hexagonal perovskite Ta4Ba5O15 | LDA | binding energy of a hydrogen-like donor 37.1 meV | orbital radius of a hydrogen-like donor 5.89 Å | static permittivity that screens a point charge 32.8
ZnMgTe2 (P-4m2, no. 115) | r²SCAN+rVV10 | binding energy of a hydrogen-like donor 30.8 meV | orbital radius of a hydrogen-like donor 26.6 Å | static permittivity that screens a point charge 8.8